DFT results

We ran HSE06 hybrid DFT on CuPO2 (I-42d) (remark: doubtful: it relaxed to a cell whose proportions differ from the given one's by over 8%) and found that its volume is 12.1 Å³ per atom.
When tetragonal VFe₂Ir (P4/mmm, No. 123) is calculated with r2SCAN meta-GGA, the nearest neighbours (Fe–Fe) is 2.62 Å and the nearest neighbours (V–Ir) is 2.62 Å.
We ran r2SCAN+U on In2CrF6 (P-1) (at 300 K) and found that its median free path (heat carriers) is 5.7 nm, its median speed (heat carriers) is 1.9 km/s and its median lifetime (heat carriers) is 2.9 ps.
We ran r2SCAN+SOC on orthorhombic Ag₂GeO₃ (P2₁2₁2₁, No. 19) (remark: The undoped crystal's own electrons and holes change the coefficient by 10 μV/K or more up to 10¹⁹ per cm³ at 600 K and up to 10²⁰ at 900 K, and the second set's often at heavier doping and lower temperature too. Those values, of which some even have their sign reversed, hang on the gap, and on giving electrons and holes the same relaxation time. r2SCAN usually makes a gap too narrow. HSE06 gives these bands a gap of 1.29 eV) and found that its undoped Seebeck coefficient (c, 600 K) is -371 μV/K and its undoped Seebeck coefficient (c, 900 K) is -279 μV/K.
When rhombohedral In₃Ga₃PAs₅ (R3, No. 146) is calculated with r2SCAN0, the calculated smallest direct gap is 1.410 eV.
When monoclinic Ca₂Pd₂Sb (C2/c, No. 15) is calculated with r2SCAN meta-GGA, the colour CIELAB (L*) is 74, the colour CIELAB (a*) is 2, the colour CIELAB (b*) is 1 and the colour CIELAB (C*) is 2.
When PaSeSBr (P3m1) is calculated with r2SCAN+rVV10, the band centre from the valence band top (filled shells, S 3p) is -2.63 eV, the electrons per atom (filled shells, Br 4p) is 5.2 and the band centre from the valence band top (filled shells, Br 4p) is -1.76 eV.
We ran r2SCAN+SOC on hole carriers in rhombohedral ordered Hg₀.₂Cd₀.₈S (R3m, No. 160) (remark: The undoped crystal's own electrons and holes change the coefficient by 10 μV/K or more up to 10¹⁸ per cm³ at 900 K, and the second set's often at heavier doping and lower temperature too. Those values hang on the gap, and on giving electrons and holes the same relaxation time. r2SCAN usually makes a gap too narrow. HSE06 gives these bands a gap of 1.54 eV) and found that its Seebeck coefficient at 900 K (doping 1e+18 per cm³) is 568 μV/K, its Seebeck coefficient at 900 K (doping 1e+19 per cm³) is 474 μV/K, its Seebeck coefficient at 900 K (doping 1e+20 per cm³) is 279 μV/K and its Seebeck coefficient at 900 K (doping 1e+21 per cm³) is 113 μV/K.